We ran HSE06 on monoclinic HgGa2PbCl4 [C2/m] and found that its cell volume V is 484.6 Å³ and its number of formula units Z is 2. When tetragonal LaScRhSi2 [I-4m2] is calculated with PBEsol, the cell volume V (10 atoms) is 189.9 Å³. When cubic SbGaH6 [Fm-3m] is calculated with PBEsol, the cell volume V is 423.7 Å³ and the number of atoms in the cell is 32. When orthorhombic Ba2Cd2Au4ZnAg [C222] is calculated with vdW-DF-cx, the cell volume V (20 atoms) is 478.8 Å³. We ran WC on orthorhombic YC [Cmcm] and found that its cell volume V (Z = 4) is 124.4 Å³. We ran r2SCAN on tetragonal Sc16AuGe11 [P-4] and found that its cell volume V (Z = 1) is 565.3 Å³. When tetragonal Nb2FeNiSn2 [I-42d] is calculated with MACE-MPA-0 (machine-learned potential), the cell volume V is 424.5 Å³ and the number of atoms in the cell is 24. When trigonal SrYPt2Sb2 [P-3m1] is calculated with PBEsol, the cell volume V is 144.8 Å³, the number of formula units Z is 1 and the volume per atom is 24.13 Å³. We ran r2SCAN on orthorhombic VCr [Imma] and found that its cell volume V (Z = 4) is 100.7 Å³. When tetragonal CoRuGa2 [P4/mmm] is calculated with r2SCAN, the cell volume V (Z = 1) is 50.92 Å³ and the volume per atom is 12.73 Å³. We ran r2SCAN on HoNi4P2 [P42/mnm] and found that its cell volume V is 176.4 Å³, its number of atoms in the cell is 14 and its volume per atom is 12.60 Å³. When GaAlSb2 [R3m] is calculated with LDA, the cell volume V (hexagonal axes) is 339.7 Å³, the number of formula units Z is 3 and the volume per atom is 28.31 Å³.